Calculated properties

When CuAl₂AsS₂ (No. 119) is calculated with WC, the lowest optical phonon at the zone centre (negative if imaginary) is 73.35 cm⁻¹. When Sc2GeSe4 (R-3m) is calculated with PET-OMat-S+D3(BJ) (machine-learned potential), the lowest optical phonon at the zone centre (negative if imaginary) is 19.44 cm⁻¹. We ran DFT (r2SCAN) on Hg2Zn3SeTe4 (R3m) and found that its lowest optical phonon at the zone centre (negative if imaginary) is 19.22 cm⁻¹, its mean lattice thermal conductivity at 300 K is 1.207 W/(m K), its lattice thermal conductivity across the c axis at 300 K is 1.554 W/(m K) and its mean lattice thermal conductivity at 300 K with a single isotope of each element is 1.228 W/(m K). When Li₂Be₂PBi (No. 99) is calculated with DFT (PBEsol), the lowest optical phonon at the zone centre (negative if imaginary) is 71.77 cm⁻¹, the mean lattice thermal conductivity at 300 K is 3.630 W/(m K), the lattice thermal conductivity across the c axis at 300 K is 4.354 W/(m K) and the mean lattice thermal conductivity at 300 K with a single isotope of each element is 3.635 W/(m K). We ran Hartree-Fock on LuNbO₄ (No. 50) and found that its lowest optical phonon at the zone centre (negative if imaginary) is 59.57 cm⁻¹. When ZrSn₂S₅Se (No. 156) ((0001) biaxial strain, ε = +1.6%) is calculated with PET-OMat-S+D3(BJ) (machine-learned potential), the lowest optical phonon at the zone centre (negative if imaginary) is 23.46 cm⁻¹. We ran DFT (r2SCAN) on Sc₂InGaN₄ (No. 65) and found that its lowest optical phonon at the zone centre (negative if imaginary) is 82.52 cm⁻¹. We ran SevenNet-l3i5 (machine-learned potential) on Ba₄Zr₃PbO₁₂ (No. 229) (uniaxial [111] strain of +1.6%, laterally clamped) and found that its lowest optical phonon at the zone centre (negative if imaginary) is 38.32 cm⁻¹.